Mo3Mn3B8 in Pmm2 was studied in DFT-r2SCAN, where its depth of absorption at 30.4 nm by TDDFT equals 13.2 nm, its depth of absorption at 58.4 nm by TDDFT equals 6.2 nm, its reflectance at 30.4 nm by TDDFT equals 1.21 % and its reflectance at 58.4 nm by TDDFT equals 37.2 %.